Calculated properties

cation-ordered rock-salt lithium orthoniobate; PET-OMAD-S (machine-learned potential); conventional cell volume: 588.7 Å³; number of formula units Z: 8; volume per atom: 9.198 Å³